Calculated properties

Q: What does r²SCAN give for the complex formed by a S-on-N substitution and an O-on-N substitution in B1 N1 in F4̄3m, No. 216?
A: The metastable transition level above valence band (+2/+1) is 3.70 eV and the metastable transition level above valence band (+1/0) is 3.82 eV.

Q: What does HSE06 give for Ag on Zn's site next to interstitial H in zinc-blende ZnS in F-43m?
A: The metastable transition level above valence band (-1/-2) is 2.53 eV and the metastable transition level below conduction band (-1/-2) is 0.85 eV.

Q: What does r²SCAN give for C on O's site next to Si on Al's site in α-Al2O3 in R-3c (remark: C_O–Si_Al(+5) has rearranged away from the named sites; C_O–Si_Al(+5) may not be converged; the host may rearrange around C_O–Si_Al(+5))?
A: The metastable transition level above valence band (+5/+4) is 0.51 eV.

Task: estimate the HSE06 result for a N vacancy in hexagonal GaN.
Answer: metastable transition level above valence band (+3/+2) 0.47 eV, metastable transition level below conduction band (+3/+2) 2.73 eV, metastable transition level above valence band (+2/+1) 0.38 eV and metastable transition level below conduction band (+2/+1) 2.81 eV

Q: What does r²SCAN give for the complex formed by a P vacancy and a Zn-on-Ga substitution in zinc-blende GaP?
A: The metastable transition level above valence band (+2/+1) is 0.26 eV and the metastable transition level above valence band (+1/0) is 0.08 eV.

Task: estimate the r²SCAN result for the complex formed by a Si-on-Hf substitution and an Al-on-Hf substitution in Hf1 O4 Zr1 in Pc, No. 7 (an ordered alloy) (remark: some electrons of Al_Hf–Si_Hf(-3) may be the host's own).
Answer: metastable transition level above valence band (-2/-3) 4.07 eV

Q: What does HSE06 give for the complex formed by a N vacancy and a F-on-O substitution in N2 O1 Si2 in Cmc2₁, No. 36 (remark: F_O–v_N can rearrange into a lower defect)?
A: The metastable transition level above valence band (+2/+1) is 2.16 eV and the metastable transition level below conduction band (+2/+1) is 4.45 eV.

Q: What does r²SCAN give for the complex formed by a Se-on-As substitution and a N-on-As substitution in zinc-blende GaAs in F4̄3m, No. 216 (remark: the host may rearrange around N_As–Se_As(-1))?
A: The metastable transition level above valence band (0/-1) is 1.05 eV.

Q: What does r²SCAN give for the complex formed by interstitial N and a S-on-N substitution in wurtzite AlN in P6₃mc, No. 186 (remark: S_N–N_i(+4) has rearranged away from the named sites; S_N–N_i(+4) may not be converged)?
A: The metastable transition level above valence band (+4/+3) is 0.90 eV.

Task: estimate the HSE06 result for the complex formed by a N-on-O substitution and an As-on-Ge substitution in argutite (GeO₂).
Answer: metastable transition level above valence band (+3/+2) 0.41 eV and metastable transition level below conduction band (+3/+2) 3.33 eV

Q: What does HSE06 give for the complex formed by a La vacancy and a Si-on-La substitution in hexagonal La₂O₃ in P3̄m1, No. 164 (remark: Si_La–v_La can rearrange into a lower defect)?
A: The metastable transition level above valence band (-1/-2) is 1.01 eV, the metastable transition level below conduction band (-1/-2) is 4.29 eV, the metastable transition level above valence band (-2/-3) is 5.15 eV and the metastable transition level below conduction band (-2/-3) is 0.16 eV.

Q: What does HSE06 give for As on Si's site next to interstitial Cl in diamond cubic Si in Fd-3m?
A: The metastable transition level above valence band (+2/+1) is 0.61 eV, the metastable transition level below conduction band (+2/+1) is 0.54 eV, the metastable transition level above valence band (+1/0) is 0.32 eV and the metastable transition level below conduction band (+1/0) is 0.82 eV.